Crystal  Space group  Functional  Result
ZrAu5Ag2  I4/mmm  DFT-PBEsol  cell volume V 277.9 Å³; number of formula units Z 2
VSeTe  P-6m2  rev-vdW-DF2  unit cell volume (Z = 2) 134.2 Å³
InGeTe3  #148  r²SCAN+rVV10  volume of the conventional unit cell (hexagonal axes) 954.3 Å³; number of atoms in the cell 30
cubic perovskite CsCdBr3  #221  DFT-PBEsol  unit cell volume 165.0 Å³; number of atoms in the cell 5
Th3N4  #166  DFT-PBEsol  unit cell volume (hexagonal axes) 347.1 Å³; number of atoms in the cell 21
BaCaLa2Rh  #123  DFT-PBEsol  volume of the unit cell 182.9 Å³; number of atoms in the cell 5
SiMoO5  #38  DFT-PBEsol  unit cell volume (14 atoms) 157.4 Å³
K3Mn2Cl7  #139  r²SCAN+U+rVV10  cell volume V (24 atoms) 632.4 Å³; volume per atom 26.35 Å³
ordered Mg0.5Cd0.5S0.5Se0.5  #156  DFT (LDA)  volume of the unit cell 99.59 Å³; number of atoms in the cell 4; volume per atom 24.90 Å³
SrMgIn3  #119  DFT-r2SCAN  unit cell volume (10 atoms) 279.2 Å³
Sr3Be4N4Te  #140  DFT-r2SCAN  unit-cell volume 726.7 Å³; number of atoms in the cell 48
Na4CoO4  #114  DFT-PBE  cell volume V 246.8 Å³; number of atoms in the cell 18; volume per atom 13.71 Å³
Pb5SnS5Se  P3m1  DFT (LDA)  cell volume 306.8 Å³; number of atoms in the cell 12; volume per atom 25.57 Å³
TaSrSe2  P-6m2  DFT-PBEsol  volume of the conventional unit cell (4 atoms) 102.5 Å³
ScRu2Si2  #139  DFT-r2SCAN  conventional cell volume (10 atoms) 156.7 Å³
MnV4O5  #166  r²SCAN+U  volume of the unit cell (hexagonal axes) 306.3 Å³; number of atoms in the cell 30